KSnCl3(100) (Pnma)
functional: r²SCAN+rVV10
surface energy: 0.17 J/m²

Gd2Pd2Cd(201) (P4/mbm)
functional: r2SCAN meta-GGA
surface energy: 1.05 J/m²

TiFe3Co2N(001) (P4/mmm)
functional: r2SCAN meta-GGA
surface energy: 1.53 J/m²

In3PTe3 (Pmn21), (011) surface
functional: r2SCAN meta-GGA
surface energy: 0.43 J/m²

L21 Pd2MnAl(110)
functional: r2SCAN meta-GGA
surface energy: 1.42 J/m²

Cs2WO4(001) (Pnma), top layer O, then CsWO
functional: r2SCAN meta-GGA
surface energy: 0.34 J/m²

TiPt2Zn2(001) (C2/m), 4.4 Å film
functional: BEEF-vdW
remark: doubtful: it includes the strain energy of another functional's geometry
surface energy: 1.19 J/m²

Hf3O3N2(010) (Cmcm)
functional: r²SCAN+rVV10
surface energy: 1.46 J/m²

BaPtSn3 (I4mm), (100) surface
functional: r2SCAN meta-GGA
surface energy: 0.62 J/m²

ScPtGe(001) (Pnma), 11.1 Å film
functional: HSE03
remark: doubtful: it includes the strain energy of another functional's geometry
surface energy: 1.84 J/m²

Rb2NbF6(0001) (P-3m1), top layer Rb, then 3 F
functional: r2SCAN meta-GGA
surface energy: 0.20 J/m²

VAuGa(001) (P4/nmm), top layer Au, then Ga
functional: r2SCAN meta-GGA
surface energy: 1.09 J/m²